Crystal  Symmetry  Theory  Result
Li₂AgSb  Cmcm  PET-OMat-S (machine-learned potential)  conventional cell volume (Z = 4) 332.2 Å³
Ru₂CoNi₂  C2/m  MACE-MPA-0 (machine-learned potential)  conventional cell volume 124.0 Å³; number of atoms in the cell 10
NaFeF₄  R3̄  r²SCAN+U  unit cell volume (hexagonal axes) 710.1 Å³; number of formula units Z 9; volume per atom 13.15 Å³
Heusler TiCo2Al  Fm-3m  MACE-MPA-0 (machine-learned potential)  cell volume 198.1 Å³; number of formula units Z 4
Ti₂InAl  P4/mmm  LAK  unit cell volume 72.60 Å³; number of atoms in the cell 4
Eu₃Mg₃Sb₄  I4̄3d  PBE+U  volume of the conventional unit cell 1194 Å³; number of formula units Z 4; volume per atom 29.86 Å³
C₁₄H₁₂MnNO₃  P1̄  r²SCAN+rVV10  unit cell volume (62 atoms) 608.8 Å³; volume per atom 9.820 Å³
BSb  F4̄3m  AM05  volume of the conventional unit cell (8 atoms) 143.2 Å³